First-principles data

When Ca6Al2NF (Fm-3m) is calculated with r2SCAN, the mean Ca Bader volume is 15.5 Å3, the mean Al Bader volume is 54.4 Å3, the mean N Bader volume is 18.7 Å3 and the mean F Bader volume is 15.1 Å3.
We ran r2SCAN on tetragonal Sr6MgAg (I4/mmm, no. 139) and found that its cohesive energy (E_coh) is 1.96 eV per atom and its density is 3.07 g/cc.
When rhombohedral ordered Cd0.8Zn0.2Te (R3m, no. 160) is calculated with r2SCAN + SOC (remark: The undoped crystal's own electrons and holes change the coefficient by 10 μV/K or more up to 10¹⁸ per cm³ at 900 K, and the second set's often at heavier doping and lower temperature too. Those values hang on the gap, and on giving electrons and holes the same relaxation time. r2SCAN usually makes a gap too narrow. HSE06 gives these bands a gap of 1.28 eV), the 600 K thermoelectric power (TEP) without doping is -553 μV K⁻¹ and the 900 K thermoelectric power (TEP) without doping is -367 μV K⁻¹.
We ran r2SCAN+rVV10 on stannite-type Cu2CdSnS4 and found that its E_form is -0.53 eV per atom.